r²SCAN+U gives CaMg30CoO32 (P4/mmm) a formation energy of -2.98 eV/atom.

BEEF-vdW gives HoMnO3 (P63cm) a formation energy of -2.75 eV/atom.

DFT-r2SCAN predicts that Cu5NiSn3Sb3 (R3) has a formation energy of -0.03 eV/atom.

DFT-r2SCAN gives La3Zn2Al9 (Immm) a formation energy of -0.42 eV/atom.

DFT-r2SCAN gives U2Al (P6/mmm) a formation energy of -0.12 eV/atom.

DFT-r2SCAN predicts that NbCrMnAl (F-43m) has a formation energy of -0.18 eV/atom.

DFT-r2SCAN gives FeCo2Pt (I-4m2) a formation energy of -0.15 eV/atom.

DFT-PBEsol gives YPt6B2 (P6/mmm) a formation energy of -0.68 eV/atom.

DFT-r2SCAN predicts that orthorhombic KClO4 has a formation energy of -0.74 eV/atom. As measured, KClO4 (Pnma) has a formation enthalpy of -432.75 kJ/mol (298 K).

r²SCAN+D3(BJ) gives Ti4AuC2S (P-6m2) a formation energy of -1.15 eV/atom.

r²SCAN+rVV10 predicts that HgOsCl6 (C2/c) has a formation energy of -0.72 eV/atom.

DFT-r2SCAN gives Zr4ON3F5 (P2_1/c) a formation energy of -3.21 eV/atom.

DFT-PBEsol predicts that anatase-type SnO2 has a formation energy of -1.70 eV/atom. When SnO2 (tetragonal, P42/mnm) is measured, the formation enthalpy is -577.63 kJ/mol (298 K).

DFT (LDA) gives Pt3SSe5 (R3) (remark: doubtful: it includes the strain energy of another functional's geometry) a formation energy of -0.42 eV/atom.

DFT-r2SCAN gives Ti3NbC4 (Cmmm) a formation energy of -0.92 eV/atom.

optB86b-vdW gives CaHN (Pnma) a formation energy of -0.94 eV/atom.